compound	space group	theory	result
YHfZr2N4	R3m	r2SCAN	unit cell volume (hexagonal axes, 24 atoms) 299.0 Å³
CaMg2As2	P-3m1	WC	unit cell volume (5 atoms) 115.6 Å³; volume per atom 23.12 Å³
bcc potassium metal	-	PBE	unit cell volume (2 atoms) 147.4 Å³
WPtS2Se2	C2/m	rVV10	unit cell volume 255.9 Å³; number of formula units Z 2; volume per atom 21.33 Å³
NbMoS2Se2	R3m	r2SCAN+D3(BJ)	unit cell volume (hexagonal axes, Z = 3) 353.2 Å³
ZrGeO4	I41/a	PBE	unit cell volume (24 atoms) 258.0 Å³; volume per atom 10.75 Å³
LaIr2Al9	I4_1/amd	r2SCAN	unit cell volume 799.7 Å³; number of atoms in the cell 48
Ag2HgI4 (silver mercury iodide)	I-4	PBE	unit cell volume 560.7 Å³; number of atoms in the cell 14; volume per atom 40.05 Å³